DFT results

Crystal & Symmetry & Functional & Formation energy [eV per atom] \\
\hline
tetragonal Sr$_3$CoFeO$_7$ (strontium cobalt iron oxide) & I4mm & r2SCAN+U & -2.25 \\